DFT results

At the r²SCAN level, AcF₈KZn₂ (space group I4̄, tetragonal) shows a conduction-band effective mass of 0.56 m_e.
According to HSE06, Cr₂O₁₂P₃ (space group R3̄, rhombohedral) has a conduction-band effective mass of 2.70 m_e.
According to r²SCAN+rVV10, Ca₃PZn (space group Pnma, orthorhombic) has a conduction-band effective mass of 0.58 m_e.
At the r²SCAN+rVV10 level, Tl2CS3 (space group C2/c) shows a conduction-band effective mass of 0.79 m_e.
At the r²SCAN+U level, Cu₂NiO₅Si (space group C2/m, monoclinic) shows a conduction-band effective mass of 14.00 m_e.
According to r²SCAN+rVV10, Ba₂N₂Te (space group C2/m, monoclinic) has a conduction-band effective mass of 0.54 m_e.
According to r²SCAN+rVV10, AgAl₄InSe₈ (space group C2, monoclinic) has a conduction-band effective mass of 0.25 m_e.
At the r²SCAN level, cotunnite-type H₂Sr (space group Pnma, orthorhombic) shows a conduction-band effective mass of 0.64 m_e.
At the r²SCAN level, GeK₂PbSnTe₄ (space group Cm, monoclinic) shows a conduction-band effective mass of 0.31 m_e.
At the r²SCAN+rVV10 level, F₄Sb (space group P2₁/c, monoclinic) shows a conduction-band effective mass of 1.20 m_e.
According to LDA, Ag₃NaTe₄Zr (space group P4̄3m, cubic) has a conduction-band effective mass of 0.45 m_e.
At the SOGGA level, ClI₂InPb (space group Cmcm, orthorhombic) shows a conduction-band effective mass of 0.39 m_e.
At the r²SCAN+D3(BJ)-ATM level, C₂H₅N₁₁O₂ (space group P1̄, triclinic) (external pressure of 4.5 GPa) (remark: doubtful) shows a conduction-band effective mass of 6.34 m_e.
At the r²SCAN+rVV10 level, CrO₃ (space group Pnma, orthorhombic) shows a conduction-band effective mass of 1.20 m_e.
At the r²SCAN+rVV10 level, Ac₂Cs₃S₆Y (space group C2/m, monoclinic) shows a conduction-band effective mass of 0.54 m_e.
According to r²SCAN+D3(BJ), C₂₃H₁₂F₃NO₆Se₄ (space group P1̄, triclinic) (using the C₂₃H₁₂F₃NO₆S₄ cell parameters) (remark: doubtful) has a conduction-band effective mass of 5.89 m_e.
At the r²SCAN+rVV10 level, C6H11I3N2 (space group P-1) shows a conduction-band effective mass of 0.41 m_e.
At the r²SCAN+D3(BJ) level, ScIn2Ga2N5 (space group R3m) shows a conduction-band effective mass of 0.18 m_e.
According to PBEsol, ordered Cs₀.₅K₀.₅IO₃ (space group Pm, monoclinic) (ε_biax = +0.75% in the (001) plane) has a conduction-band effective mass of 0.54 m_e.
At the r²SCAN level, BrF₃PdTl₂ (space group Amm2, orthorhombic) ([001], [100] shear strain component = +4.5%) shows a conduction-band effective mass of 0.94 m_e.
At the HSE06+D3(BJ) level, ordered Zn₀.₅Cd₀.₅AlCl₄ (space group P1, triclinic) shows a conduction-band effective mass of 0.70 m_e.
At the LDA level, AsBiS₃ (space group Pnma, orthorhombic) shows a conduction-band effective mass of 0.20 m_e.
According to r²SCAN+rVV10, As₂Ca₂Hg (space group Cmc2₁, orthorhombic) has a conduction-band effective mass of 0.15 m_e.
At the r²SCAN level, OS₇Sn₄ (space group R3m, rhombohedral) shows a conduction-band effective mass of 0.45 m_e.